Calculated properties

1. Na2AuSb [No. 63], calcium substitutional on sodium, in the growth regime where the defect forms most readily: r2SCAN+rVV10 with HSE06 band edges (remark: further charges may be stable) defect formation energy of the +1 charge state for EF at the valence band edge -0.25 eV, defect formation energy of the 0 charge state for EF at the valence band edge 0.40 eV
2. Hf3ZrIr12 [No. 123]: r2SCAN meta-GGA Hf 5d partial density of states at the Fermi level per eV per Hf atom 0.28, Zr 4d partial density of states at the Fermi level per eV per Zr atom 0.31, Ir 5d partial density of states at the Fermi level per eV per Ir atom 0.67
3. CaTe2 [No. 205]: r2SCAN + SOC r2SCAN band gap with spin-orbit coupling 1.93 eV
4. Ba2Sr4Ca3 [No. 69]: r2SCAN meta-GGA energy above the ground-state hull 29 meV per atom, E_coh 1.93 eV/atom, mass density 2.46 g/cm3
5. PbZnCl4 [No. 141]: r2SCAN+rVV10 electric field gradient (EFG) Vzz at lead nuclei 0.28 ×10²¹ V/m², quadrupole asymmetry parameter for lead 0.00, electric field gradient (EFG) Vzz at zinc nuclei -2.12 ×10²¹ V/m², quadrupole asymmetry parameter for zinc 0.00, size of the Zn NMR quadrupolar coupling CQ 6.25 MHz, highest-frequency Zn NQR line 1.87 MHz
6. Y5RuRh2 [No. 55]: r2SCAN meta-GGA ε″ (interband, 3 eV) 17, ε″ (interband, 5 eV) 6.1
7. Zr3Ti2Co4 [No. 12]: r2SCAN meta-GGA net spin moment 0.00 Bohr magnetons per atom
8. P42/mnm TiO2(100) on I-42d AgInTe2(001): r2SCAN+rVV10 ideal work of separation 0.323 J/m^2, minimum interfacial distance 2.17 angstrom, interface dipole (ID) -0.144 eV